Simulation summary

[DFT (r2SCAN)] SrZn5 (space group Cmcm): calculated VBM–CBM gap = 0.0 eV